According to r2SCAN, Ca₂Cu₃Ni in P6₃/mmc has an interband ε2 (0.5 eV) of 97, an interband ε2 (0.75 eV) of 48, an interband ε2 (1 eV) of 28, an interband ε2 (1.25 eV) of 28, an interband ε2 (1.5 eV) of 20 and an interband ε2 (2 eV) of 13. At the r2SCAN level, Y₂Ge₂O₇ (yttrium pyrogermanate) in P4₃2₁2 (remark: signs depend on the cell's orientation) shows a piezoelectric stress coefficient (e14) of 0.08 C/m². According to r2SCAN, LiNbO3-type MgTiO3 in R3c has a lowest optical phonon at the zone centre (negative if imaginary) of 250.0 cm⁻¹, a mean lattice thermal conductivity at 300 K of 12.62 W/(m K), a lattice thermal conductivity across the c axis at 300 K of 12.67 W/(m K), a lattice thermal conductivity along the c axis at 300 K of 12.52 W/(m K) and a mean lattice thermal conductivity at 300 K with a single isotope of each element of 12.77 W/(m K). As measured, MgTiO3 (R-3) has a thermal conductivity of 7.53 W/(m K) (commercial dielectric ceramic grade) and a thermal conductivity of 6.7 W/(m K) (ceramic, 298 K, 1.7% porosity). At the HSE06 level, F₈In₂Mg₃ in C2/m shows a calculated least direct gap of 4.13 eV and a calculated band gap with spin-orbit coupling of 3.39 eV. At the r2SCAN level, hexagonal LiBH4 in P63mc shows a largest electrons' part of the Pockels coefficient of 0.08 pm/V. At the a learned potential, harmonic, on a structure that the potential relaxed and DFT didn't level, HoYRu2B4 in Pmn21 shows a lowest optical phonon at Γ (negative if imaginary) by a learned potential of 107 cm⁻¹, a highest phonon at Γ without the LO shift by a learned potential of 780 cm⁻¹, a lowest phonon among the waves that double the cell (negative if imaginary) by a learned potential of 86 cm⁻¹, a most imaginary phonon (negative, or 0 if there is none) by a learned potential of 0 cm⁻¹, a top of the phonon spectrum by a learned potential of 780 cm⁻¹ and a mean phonon frequency by a learned potential of 347 cm⁻¹. At the r2SCAN+D4 level, C₂H₁₂Ga₂N₂ in P2₁/c shows a volume of 9 Å³/atom. At the r2SCAN level, C15 yttrium dialuminide shows a mean Bader basin volume (Y) of 17.1 Å³ and a mean Bader basin volume (Al) of 21.7 Å³. At the r2SCAN+rVV10 level, CsSbTe₃Zn in Cmcm shows a mean Bader basin volume (Cs) of 38.9 Å³, a mean Bader basin volume (Zn) of 16.5 Å³, a mean Bader basin volume (Sb) of 24.3 Å³ and a mean Bader basin volume (Te) of 43.8 Å³. According to r2SCAN+U, CdMn2TiO6 in R3 has an electrons per atom (filled shells, Cd 4d) of 9.9, a band centre from the valence band top (filled shells, Cd 4d) of -7.68 eV, an electrons per atom (filled shells, Mn 3d) of 5.0, a band centre from the valence band top (filled shells, Mn 3d) of -3.81 eV, an electrons per atom (filled shells, Ti 3d) of 1.9 and a band centre from the valence band top (filled shells, Ti 3d) of -4.30 eV. According to evGW@r2SCAN, In substituting for Al in CuAlTe2 in I-42d (1 in 8) has a calculated widest gap near the Fermi level of 1.673 eV and a calculated gap between filled and empty levels of 1.673 eV. Experimentally, undoped CuAlTe2 (I-42d) has a band gap of 2.06 eV (approximate). According to r2SCAN+U, Bi2CuVO7 in P-1 has an electrons per atom (filled shells, Bi 6s) of 1.8, a band centre from the valence band top (filled shells, Bi 6s) of -8.06 eV, an electrons per atom (filled shells, Bi 6p) of 1.2, a band centre from the valence band top (filled shells, Bi 6p) of -3.84 eV, an electrons per atom (filled shells, Cu 3d) of 9.1 and a band centre from the valence band top (filled shells, Cu 3d) of -4.12 eV. At the HSE06 level, HgO₁₈W₆ in Pmc2₁ shows a formation energy of -2.0 eV/atom. According to r2SCAN+rVV10 with HSE06 band edges, a missing S atom in Ge₂P₂S₆ in Pc (site 2a at 0.97 0.23 0.55, in the growth that favours it most) (remark: further charges may be stable) has a formation energy with Fermi level at valence band top (charge +2) of 0.52 eV, a formation energy with Fermi level at valence band top (charge +1) of 0.65 eV, a formation energy with Fermi level at valence band top (charge 0) of 0.94 eV, a formation energy with Fermi level at valence band top (charge -1) of 3.27 eV and a formation energy with Fermi level at valence band top (charge -2) of 5.79 eV. According to WC, L12 GeMn₃ (+1.6% biaxial strain in the (111) plane, other dimensions held) has a net magnetic moment of 1.8 μB/atom. When unstrained GeMn3 (D0_22, I4/mmm) is measured, the saturation moment per atom is 0.23 μB (298 K, composition Mn3.4Ge). According to r2SCAN, CaHgO₂ in R3̄m has an electronic permittivity by r2SCAN of 3.97.